Calculated properties

HSE06 run on YLuAgO2 in I4mm finished: unit cell volume (Z = 2) = 178.0 Å³, volume per atom = 17.80 Å³
CHGNet 0.3.0 (machine-learned potential) run on tungsten molybdenum nitride W4Mo3N7 in P-6m2 finished: unit cell volume = 144.9 Å³, number of formula units Z = 1
PBEsol run on PbSiO4 in P2221 finished: unit cell volume = 216.3 Å³, number of formula units Z = 2, volume per atom = 18.03 Å³
HSE03 run on intermetallic VAu4 in I4/mmm finished: unit cell volume = 166.4 Å³, number of formula units Z = 2
PBEsol run on lead tin telluride Pb3SnTe4 in P4/mmm finished: unit cell volume (8 atoms) = 263.0 Å³, volume per atom = 32.88 Å³
HSE06 run on zirconium aluminum gallium phosphide Zr6AlGaP in P-6 finished: unit cell volume = 180.8 Å³, number of atoms in the cell = 9
LDA run on copper nickel indium antimonide CuNi2InSb in P3m1 finished: unit cell volume = 75.68 Å³, number of formula units Z = 1
r²SCAN run on yttrium aluminum nitride Y8Al3N6 in P-3m1 finished: unit cell volume (34 atoms) = 568.8 Å³, volume per atom = 16.73 Å³
rev-vdW-DF2 run on BeTe in P-3m1 finished: unit cell volume = 93.59 Å³, number of atoms in the cell = 4
rVV10 run on tetragonal BiOI in P4/nmm finished: unit cell volume = 152.5 Å³, number of formula units Z = 2, volume per atom = 25.42 Å³
r²SCAN run on AgNi2Sn in Fm-3m finished: unit cell volume (Z = 4) = 229.8 Å³
PET-OMat-S (machine-learned potential) run on Cu2SO5 in C2/m finished: unit cell volume = 399.1 Å³, number of formula units Z = 4